Calculated properties

niobium tetraiodide [P4/mcc] was studied in MACE-MPA-0 (machine-learned potential) (remark: doubtful: it relaxed to a cell whose proportions differ from the given one's by over 8%), where its unit cell volume equals 411.2 Å³ and its number of formula units Z equals 2. Mg4YPt2 [P42/mnm] was studied in PET-OMAD-S (machine-learned potential), where its volume of the unit cell equals 276.6 Å³, its number of atoms in the cell equals 14 and its volume per atom equals 19.76 Å³. YBi3Se4 [Pm-3m] was studied in MACE-MPA-0 (machine-learned potential), where its unit cell volume (Z = 1) equals 225.1 Å³. ScTaO4 [Cmmm] was studied in AM05, where its conventional cell volume equals 141.6 Å³ and its number of atoms in the cell equals 12.